Computed values

MACE-MPA-0+D3(BJ) (machine-learned potential) gives a two-dimensional crystal of Sb<sub>2</sub>Te<sub>3</sub> (antimony telluride) (Pnma, No. 62) (1 layer thick) a cleavage energy of 0.51 J/m^2.

MACE-MPA-0+D3(BJ) (machine-learned potential) predicts that a two-dimensional crystal of 2H-tin disulfide (P-3m1, No. 164) (1 layer thick) has a cleavage energy of 0.37 J/m^2.

PBE+D3(BJ) gives a two-dimensional crystal of WMoSe<sub>4</sub> (C2/m, No. 12) (1 layer thick) a cleavage energy of 0.57 J/m^2.

PET-OMat-S+D3(BJ) (machine-learned potential) predicts that a two-dimensional crystal of Sn<sub>2</sub>S<sub>3</sub>Se (Pm, No. 6) (2 monolayers) has a cleavage energy of 0.34 J/m^2.

r²SCAN+rVV10 predicts that a two-dimensional structure of GeBiSbTe4 (No. 160) (1 layer) (remark: doubtful: it includes the strain energy of another functional's geometry) has a cleavage energy of 0.29 J/m^2.

PET-OMat-S+D3(BJ) (machine-learned potential) gives a two-dimensional crystal of CdTeMoO<sub>6</sub> (P-42<sub>1</sub>m, No. 113) (2 monolayers) a cleavage energy of 0.55 J/m^2.

PBE+D3(BJ) predicts that a sheet of In2SeS (R3m) (4 layers) has a cleavage energy of 0.31 J/m^2.

optB88-vdW gives a sheet of Hf2SnS6 (C2/m) (2 layers) a cleavage energy of 0.39 J/m^2.

PBE+D3(BJ) predicts that a two-dimensional crystal of GaTe (gallium telluride) (R3m, No. 160) (2 monolayers) has a cleavage energy of 0.32 J/m^2.

rev-vdW-DF2 predicts that a two-dimensional crystal of Ge<sub>4</sub>Se<sub>3</sub>Te (Cmc2<sub>1</sub>, No. 36) (2 monolayers) has a cleavage energy of 0.47 J/m^2.

PBE+D3(BJ) gives a two-dimensional crystal of tetragonal silver iodide (P4/nmm, No. 129) (3 monolayers) a cleavage energy of 0.33 J/m^2.

PBEsol+D3(BJ)-ATM gives a two-dimensional crystal of 1T-titanium ditelluride (4 monolayers) a cleavage energy of 0.99 J/m^2.

PBE+D3(BJ) gives a two-dimensional crystal of Td-tantalum iridium telluride (1 layer thick) a cleavage energy of 0.60 J/m^2.

PBE+D3(BJ) predicts that a two-dimensional crystal of Li<sub>2</sub>Mo<sub>6</sub>P<sub>3</sub>Cl<sub>3</sub> (Pm, No. 6) (2 monolayers) (remark: doubtful) has a cleavage energy of 0.43 J/m^2.

PET-MAD-S 1.6+D3(BJ) (machine-learned potential) gives a sheet of β-GaSe (P63/mmc) (4 layers) a cleavage energy of 0.31 J/m^2.

r²SCAN+D3(BJ) predicts that a two-dimensional crystal of Hf<sub>2</sub>Sn<sub>2</sub>S<sub>3</sub>Se<sub>5</sub> (Cm, No. 8) (1 layer thick) has a cleavage energy of 0.31 J/m^2.

PBE+D3(BJ) predicts that a two-dimensional crystal of Cd<sub>2</sub>PCl (P3m1, No. 156) (2 monolayers) has a cleavage energy of 0.32 J/m^2.

rev-vdW-DF2 predicts that a two-dimensional crystal of SnGeSe<sub>2</sub> (Pmc2<sub>1</sub>, No. 26) (1 layer thick) has a cleavage energy of 0.50 J/m^2.

PBE+D3(BJ) gives a two-dimensional crystal of SnSb<sub>2</sub>Se<sub>2</sub>Te<sub>2</sub> (R3m, No. 160) (1 layer thick) a cleavage energy of 0.48 J/m^2.

PET-OMat-S+D3(BJ) (machine-learned potential) predicts that a two-dimensional crystal of WSSe (Cm, No. 8) (1 layer thick) has a cleavage energy of 0.58 J/m^2.

PBE+D3(BJ) predicts that a two-dimensional crystal of GeScSbSe<sub>4</sub> (R3m, No. 160) (1 layer thick) has a cleavage energy of 0.40 J/m^2.

PBE+D3(BJ) gives a sheet of Al2PCl (Pmn21) (1 layer) a cleavage energy of 0.15 J/m^2.

PBE+D3(BJ) predicts that a two-dimensional crystal of Bi<sub>4</sub>S<sub>3</sub>Te<sub>3</sub> (C2/m, No. 12) (1 layer thick) has a cleavage energy of 0.35 J/m^2.

DFT-LDA predicts that a two-dimensional crystal of r-boron nitride (4 monolayers) has a cleavage energy of 0.16 J/m^2.